| compound | symmetry | case | functional | remark | result |
|---|---|---|---|---|---|
| WTiSi | Pnma | Mg_Ti center, sublattice concentration 1/8 | PBEsol | - | ΔE_sub 1.89 eV |
| Ba2Ca2Sb2F | I4/mmm | - | r2SCAN+rVV10 | - | Ca–F nearest-neighbor distance 2.43 Å; Ba–F nearest-neighbor distance 3.25 Å; Ca–Sb nearest-neighbor distance 3.26 Å |
| B1 ZrC | - | -1% [111] uniaxial strain | rev-vdW-DF2 | - | frequency of the lowest Γ-point optical mode (negative values denote imaginary frequencies) 426.2 cm⁻¹ |
| C16H14I2N2 | P21/c | - | r2SCAN+rVV10 | - | average C Bader charge 0.09 e; average H Bader charge 0.05 e; average N Bader charge -1.25 e; average I Bader charge 0.14 e |
| NiMnZr4P2 | Pm | - | r2SCAN | - | shear modulus 83.4 GPa; Young's modulus 209 GPa; Poisson's ratio 0.25; density ρ 6.53 g/cm^3; K 142 GPa; universal anisotropy index A^U 0.19 |
| C5H10Cl2CuN4 | P-1 | - | r2SCAN+rVV10 | - | Cu magnetic moment 0.60 μB |
| HfFeRuSi | F-43m | - | HSE06 | - | clamped-ion dielectric permittivity ε(∞) 17.8; optical index n 4.22; birefringence 0.000; reflectance in the transparent region below the gap 0.381; α_el 11.0 Å³ per formula unit |
| CuSc6Sb2 | P-62m | - | r2SCAN | - | reflectivity for light of wavelength 450 nm 37 %; reflectivity for light of wavelength 550 nm 40 %; reflectivity for light of wavelength 633 nm 43 %; reflectivity for light of wavelength 650 nm 45 % |
| InCeK2Cl8 | P2/m | - | r2SCAN+U shifted to the HSE06 gap | - | photon energy hν at the 1 per micron onset of direct absorption 5.56 eV; calculated offset of the absorption onset above the band gap 1.81 eV; photon energy hν at the 10 per micron onset of direct absorption 6.40 eV; optical absorption coefficient for vertical transitions at a wavelength of 589 nm 0.00 per μm; ideal solar cell efficiency for a 0.5 μm thick absorber with direct absorption only 0.0 % |
| glassy HfO2 | - | Na_Hf center, site-averaged | r2SCAN | the same calculation in HSE06 failed its lab check; a learned potential made the glass | charge-state transition level (−/2−) referenced to the VBM 1.18 eV; charge-state transition level (2−/3−) referenced to the VBM 0.65 eV; charge-state transition level (−/3−) referenced to the VBM 0.91 eV |
| crystalline HfMo on amorphous HfSiO4 with 7 O/nm² between them | - | - | r2SCAN | a learned potential made the glass; this method failed its lab check | EWF 4.029 eV |
| Mo3C2 | C2/m | (10-1) surface | LDA | - | work function φ 4.67 eV |
| GaMnIr2 | P4/mmm | - | r2SCAN with spin–orbit coupling | - | m_orb(Ga) for M ∥ b 0.000 μB; orbital moment μ_L of Ga for spins parallel to the c axis 0.003 μB |
| HfNI | R-3m | holes | r2SCAN with spin–orbit coupling | The undoped crystal's own electrons and holes change the coefficient by 10 μV/K or more up to 10¹⁸ per cm³ at 900 K, and the second set's often at heavier doping and lower temperature too. Those values hang on the gap, and on giving electrons and holes the same relaxation time. r2SCAN usually makes a gap too narrow. HSE06 gives these bands a gap of 1.32 eV | S (600 K, doping 1e+18 cm⁻³) 534 μV/K; S (600 K, doping 1e+19 cm⁻³) 339 μV/K; S (600 K, doping 1e+20 cm⁻³) 159 μV/K; S (600 K, doping 1e+21 cm⁻³) 43 μV/K |
| orpiment (As2S3) | - | N_S center, 4e (0.39, 0.62, 0.9) | HSE06 | - | charge-state transition level (+/0) referenced to the VBM 0.69 eV; charge-state transition level (+/0) under the CBM 2.03 eV; charge-state transition level (0/−) referenced to the VBM 0.84 eV; charge-state transition level (0/−) under the CBM 1.88 eV |
| CoW2 | I4/mcm | - | EAM (force field) | - | V/N 14.5 A^3/atom |
| BaCo2Ga3Al6 | P6/mmm | - | r2SCAN | - | reflectivity for light of wavelength 450 nm 53 %; reflectivity for light of wavelength 550 nm 54 %; reflectivity for light of wavelength 633 nm 60 %; reflectivity for light of wavelength 650 nm 61 % |
| Tl3Lu5 | P63/mcm | - | r2SCAN | - | volume-normalised absorption cross-section of a small spherical particle in water over 400–700 nm 20 μm²/μm³; volume-normalised absorption cross-section of a small spherical particle in water over 700–1350 nm 5.4 μm²/μm³ |
| ζ-Nb2O5 | - | Lu_Nb center, sublattice concentration 1/8 | MS-B86bl | doubtful: it includes the strain energy of another functional's geometry | ΔE_sub 2.78 eV |
| AlSr2BaO4F | I4/mcm | S_F center, growth conditions giving the lowest defect formation energy | r2SCAN with HSE06 band edges | - | formation energy at the VBM for charge state 0 3.81 eV; formation energy at the VBM for charge state -1 4.84 eV |
| Al2SrTe4 | P4/nbm | 600 K | r2SCAN+rVV10 | - | frequency ω at which the normalized cumulative κ_L of 100 nm grains reaches 50% 42 cm⁻¹; frequency ω at which the normalized cumulative κ_L of 100 nm grains reaches 90% 304 cm⁻¹ |
| MnCuYGe2 | I-4m2 | -0.75% [110] uniaxial strain | HSE06 | - | magnetic moment 0.80 μ_B/atom |
| SnRh4ZrMg2 | P4/mmm | - | r2SCAN | - | imaginary part of the interband dielectric function at 0.5 eV 38; imaginary part of the interband dielectric function at 0.75 eV 27; imaginary part of the interband dielectric function at 1 eV 27; imaginary part of the interband dielectric function at 1.25 eV 24; imaginary part of the interband dielectric function at 1.5 eV 23; imaginary part of the interband dielectric function at 2 eV 21 |
| VTa3Ba4O12 | Im-3m | - | r2SCAN+U | metallic, and in good metals electrons carry most of the heat | B/G 1.64; longitudinal acoustic velocity 6.04 km/s; transverse speed of sound 3.51 km/s; mean sound speed 3.89 km/s; Θ_D 484 K; minimum lattice thermal conductivity 1.3 W/(m·K) |
| EuRb3Sb2O6 | P-3m1 | - | r2SCAN | - | in-plane (ab) electron effective mass 4.7 m0; electron effective mass m_e* along the c direction 44 m0 |
| Bi2In2Se5 | P-3m1 | - | r2SCAN+rVV10 | - | imaginary part of the interband dielectric function at 0.5 eV 35; imaginary part of the interband dielectric function at 0.75 eV 17; imaginary part of the interband dielectric function at 1 eV 8.5; imaginary part of the interband dielectric function at 1.25 eV 9.3; imaginary part of the interband dielectric function at 1.5 eV 12; imaginary part of the interband dielectric function at 2 eV 21 |
| CdCa3O4 | Cmmm | - | r2SCAN+rVV10 | - | density ρ 4.59 g/cm^3; formation energy with respect to competing phases 1 meV per atom; crystal binding energy relative to isolated atoms 5.22 eV atom⁻¹ |
| CaPd4As3 | P4/mmm | - | r2SCAN | metallic, and in good metals electrons carry most of the heat | B/G 3.80; longitudinal acoustic velocity 4.38 km/s; transverse speed of sound 1.93 km/s; mean sound speed 2.18 km/s; Θ_D 247 K; minimum lattice thermal conductivity 0.66 W/(m·K) |
| Ra3AlO5 | I4/mcm | - | r2SCAN | - | mean atoms-in-molecules (AIM) basin volume for Ra 26.2 Å³; mean atoms-in-molecules (AIM) basin volume for Al 3.5 Å³; mean atoms-in-molecules (AIM) basin volume for O 16.5 Å³ |
| InTl2CsF6 | R-3m | - | r2SCAN | - | m*_DOS (electrons) 1.6 m0; effective conduction band density of states (300 K) 4.9e+19 per cm³; spacing of the two lowest CBs 0.91 eV; hole effective mass 4.5 m0; m_dh* 17 m0; effective density of states in the valence band at 300 K 1.8e+21 per cm³ |
| AuCu3 | P63/mmc | - | r2SCAN | - | perceptual lightness L* 85; CIE a* 0.00; CIELAB b* 6; CIELAB chroma C* 6 |
| MoS2 | P63/mmc | - | r2SCAN+rVV10 | - | electron affinity (EA) of a single layer 4.39 eV; out-of-plane distance between a layer's outermost nuclei 3.11 Å; monolayer strain on release from the crystal 0.0 %; interlayer d-spacing of the bulk 6.78 Å; shortest interatomic distance between layers 3.67 Å |